compound  symmetry  case  functional  remark  result  lab value
La2Pd4GaGe3  P-4m2  -  DFT (r2SCAN)  -  volume 19.5 Å³/atom  -
V₅Rh₆Zn  Immm  -  DFT (r2SCAN)  -  plasma frequency 2.75 eV; rms Fermi velocity 2.70 ×10⁵ m/s; resistivity times mean free path 19.2 ×10⁻¹⁶ Ω m²; lowest plasma frequency 1.95 eV; highest plasma frequency 3.25 eV; resistivity times mean free path along best axis 13.0 ×10⁻¹⁶ Ω m²  -
(010)-oriented β-tungsten trioxide surface  Pbcn  terminated by O over WO, from the bulk band edges  DFT (r2SCAN)  -  surface electron affinity 6.30 eV  WO3 (P21/c): surface electron affinity 6.4 eV
BaTeS₃  Pnma  -  DFT (PBEsol)  -  lattice constant a 7.149 Å; lattice constant b 6.848 Å; lattice constant c 10.98 Å; density 4.462 g/cm³; mean distance to the nearest neighbour 2.568 Å; mean distance from Te to its 3 nearest neighbours 2.405 Å  -
(210)-oriented ScRuP surface  Pnma  -  RPBE  -  adsorption energy of N by RPBE -0.41 eV  -
rock-salt sodium bromide  -  -  PBE+D3  -  elastic constant C33 51.8 GPa; elastic constant C44 10.0 GPa; elastic constant C66 10.0 GPa  C44 9.7 GPa (rock-salt, single crystal, 293 K)
HfO₂–crystalline Ni₃Ta interface  -  -  r²SCAN with HSE06 band edges  a learned potential made the glass; doubtful  hole barrier 3.806 eV  -
CuAuSe₃  C2/c  -  Meep, on r²SCAN  -  wire-grid extinction ratio at 365 nm 16.0 dB; wire-grid transmittance at 365 nm 70 %  -